Calculated properties

Crystal; Symmetry; Theory; Result
AgCd2GaSe4; Cm; HSE06; volume of the unit cell (Z = 2) 434.7 Å³
monoclinic Ag2GeS3; Cc, monoclinic; r2SCAN+D3(BJ)-ATM; "volume of the unit cell 525.5 Å³; number of atoms in the cell 24"